At the r2SCAN+U level, tetragonal MoUCdO6 (P4_2nm, tetragonal) shows a convex hull distance ΔE<sub>hull</sub> of 85 meV per atom and a theoretical density of 7.52 g/cm³.
According to r2SCAN meta-GGA, monoclinic Ca<sub>2</sub>AgNpO<sub>6</sub> (C2/m, #12) has a convex hull distance ΔE<sub>hull</sub> of 58 meV per atom, a cohesion energy of 5.46 eV/atom, a theoretical density of 5.96 g/cm³ and a spin-orbit-corrected formation energy per atom of -2.647 eV/atom.
At the r2SCAN meta-GGA level, olivine-type NaTbGeO<sub>4</sub> (remark: 4f levels left out) shows a convex hull distance ΔE<sub>hull</sub> of 0.0 meV per atom and a theoretical density of 5.41 g/cm³.
According to r2SCAN+U+rVV10, monoclinic K<sub>2</sub>PbMnCl<sub>6</sub> (C2/m, #12) has a convex hull distance ΔE<sub>hull</sub> of 42 meV per atom, a theoretical density of 3.26 g/cm³ and a spin-orbit-corrected formation energy per atom of -1.759 eV/atom.